Calculated properties

Compound; Symmetry; Case; Functional; Remark; Result; expt.
Ag2CdSiSSe3; Cm; -; PET-OMat-S (machine-learned potential); -; atomic volume 25.5 A^3/atom; -
Bi2SbS4Br; C2/m; -; r2SCAN+rVV10; -; electron band mass 0.18 m₀; -
BaSi4O9; P-6c2; C on O's site, site 6k at 0.4 0.26 0.25; HSE06; further charges may be stable; "(4+/2+) level relative to the valence band maximum 1.73 eV; (4+/2+) level's depth below the conduction band minimum 4.46 eV; (2+/0) level relative to the valence band maximum 2.02 eV; (2+/0) level's depth below the conduction band minimum 4.17 eV; (0/1−) level relative to the valence band maximum 2.93 eV; (0/1−) level's depth below the conduction band minimum 3.26 eV"; -
La4Sb3O4; Amm2; -; r2SCAN; -; "NN La–O separation 2.37 angstrom; Sb–Sb nearest-neighbor distance 2.81 angstrom"; -
NaCa4(BO3)3; Ama2; -; r2SCAN; -; "high-frequency dielectric constant 2.96; ε_0 − ε_∞ 12.1; refractive index (RI) 1.72; linear birefringence 0.043; reflectance in the transparent region below the gap 0.070; clamped-ion polarisability 18.2 Å³ per formula unit"; -
normal spinel Mg2TiO4; Fd-3m; vacancy on the O sublattice; r2SCAN with HSE06 band edges; -; spectral width of the emission at T = 300 K (e⁻ capture, initial q = +2) 0.59 eV; -
indium titanium iodide (InTiI4); C2/m; -; r2SCAN+U+rVV10; -; net magnetization 0.00 μB/atom; -
intermetallic Mg2Au2Zn; Immm; -; r2SCAN; -; "ε″ (interband, 3 eV) 6.4; ε″ (interband, 5 eV) 3.6"; -
yttrium telluride (YTe); P-6m2; -; PBEsol; -; formation energy per atom -1.36 eV per atom; -
scandium chromium vanadium oxide (ScCr2VO6); R3; at T = 300 K; r2SCAN+U; -; "median mean free path (MFP) of heat-conducting phonons 60 nm; median group velocity v_g of the heat carriers 4.3 km/s; median τ of heat-carrying phonons 12 ps"; -
ordered Hf0.5Ti0.5N(10-11) surface; R-3m; top layer N, then Ti; r2SCAN; -; workfunction 4.35 eV; -
Cu2ZnSiTeS3; Cm; -; r2SCAN; -; "m_e*[010] 0.20 m₀; effective mass of electrons at an angle of 13° to the crystallographic c axis 0.28 m₀; electron effective mass at 13° from the normal to the bc plane 0.32 m₀"; -
zincochromite (ZnCr2O4); -; -; r2SCAN+U; -; "density 5.36 g/cc; E_compound − E_competing phases -66 meV atom⁻¹"; density = 5.3 g/cm³ (cubic spinel, specific gravity)
intermetallic Pd2Au; I4/mmm; -; r2SCAN; -; lowest optical-branch frequency at the BZ center (negative for an imaginary mode) 94.67 cm-1; -
orthorhombic NiGe; -; -; LAK; -; density of states N(E) averaged over approximately E_F ± 0.4 eV 0.325 states/eV per atom; -
intermetallic MgIr2Al3; P4/mmm; -; LDA; -; atomic volume 15.2 A^3/atom; -